We ran DFT (r2SCAN) on AuBi$_2$O$_6$Pd in P2$_1$/c, #14 and found that its magnetization M is 0.00 μB per atom. When La3Ni2Sn7 in Cmmm is calculated with DFT (r2SCAN), the volume-normalized absorption cross section of a small nanosphere in water (400–700 nm) is 14 μm²/μm³ and the volume-normalized absorption cross section of a small nanosphere in water (700–1350 nm) is 5.1 μm²/μm³. When ordered Tl$_2$S$_{0.5}$Te$_{0.5}$ in P-1, #2 is calculated with PET-MAD-S 1.6 (machine-learned potential), the Hill-averaged shear modulus G$_H$ is 9.44 GPa, the Young's modulus (Voigt–Reuss–Hill average) is 23.89 GPa, the ν$_{VRH}$ is 0.265, the polycrystalline longitudinal sound velocity is 1.923 km s⁻¹, the transverse elastic wave velocity in the polycrystal is 1.088 km s⁻¹ and the Debye temperature (elastic) is 111.3 K. When Al$_3$Ni$_4$Sc in R-3m, #166 is calculated with DFT (r2SCAN), the ε$_2$ at 3 eV excluding the intraband (Drude) term is 11 and the ε$_2$ at 5 eV excluding the intraband (Drude) term is 9.9. We ran PET-OMat-S (machine-learned potential) on ordered CdGe$_{0.5}$Si$_{0.5}$N$_2$ in I-42m, #121 and found that its bulk modulus B is 153 GPa. When BiFe$_2$O$_6$Y in R3, #146 is calculated with r2SCAN+U, the F$_{vib}$(50 K) is 58 meV atom⁻¹, the F$_{vib}$(100 K) is 56 meV atom⁻¹, the F$_{vib}$(200 K) is 46 meV atom⁻¹, the F$_{vib}$(298 K) is 27 meV atom⁻¹, the F$_{vib}$(600 K) is -67 meV atom⁻¹ and the F$_{vib}$(1000 K) is -248 meV atom⁻¹. When Au$_3$C$_6$Cs$_2$N$_6$Na in P6$_3$/mmc, #194 is calculated with hybrid DFT (HSE06), the calculated smallest direct gap is 3.09 eV, the calculated band gap with SOC is 2.84 eV and the calculated lowest direct energy gap with spin–orbit effects is 2.84 eV. When B3N2Sb in P-4m2 is calculated with DFT (r2SCAN) (remark: without LO-TO splitting), the maximum zone-center phonon frequency (no LO-TO splitting) is 1132 cm^-1. We ran rev-vdW-DF2 on MoReSe$_8$W$_2$ in Imm2, #44 and found that its E$_{form}$ is -0.47 eV/atom. When In0.5Al0.5As0.9375P0.0625/InP on InP(001) is calculated with HSE06 + SOC, the conduction-band edge of InP above that of In$_{0.5}$Al$_{0.5}$As$_{0.9375}$P$_{0.0625}$ is -0.247 eV, the valence-band edge of In$_{0.5}$Al$_{0.5}$As$_{0.9375}$P$_{0.0625}$ above that of InP is 0.160 eV, the calculated band gap E$_g$ of In$_{0.5}$Al$_{0.5}$As$_{0.9375}$P$_{0.0625}$ is 1.471 eV and the calculated band gap E$_g$ of InP is 1.384 eV. We ran DFT (r2SCAN) on Ge$_2$MgPdSr in I-4m2, #119 and found that its volume-normalized absorption cross section of a small nanosphere in water (400–700 nm) is 16 μm²/μm³ and its volume-normalized absorption cross section of a small nanosphere in water (700–1350 nm) is 11 μm²/μm³. When AlPTe$_4$ in P-42c, #112 is calculated with hybrid DFT (HSE06), the calculated smallest direct gap is 1.04 eV, the calculated band gap with SOC is 0.99 eV and the calculated lowest direct energy gap with spin–orbit effects is 0.99 eV. When Bi$_2$Ca$_4$O in I4/mmm, #139 (+0.5% strain applied along the [100] axis) is calculated with MGGAC, the calculated bandgap energy is 1.54 eV. We ran DFT (r2SCAN) on Sn$_x$Hf$_{1-x}$O$_2$ (x = 0.6) on top of 4H-SiC (remark: a learned potential made the glass) and found that its insulator density is 7.085 g/cc and its high-frequency dielectric constant of the insulator is 3.920. When C$_2$Ga$_2$Mn$_3$Ti in P3m1, #156 is calculated with DFT (r2SCAN), the volume-normalized absorption cross section of a small nanosphere in water (400–700 nm) is 12 μm²/μm³ and the volume-normalized absorption cross section of a small nanosphere in water (700–1350 nm) is 4.1 μm²/μm³. When As$_3$Bi$_4$ in R-3m, #166 is calculated with r2SCAN+rVV10, the Fermi-level density of states is 0.48 per eV per atom.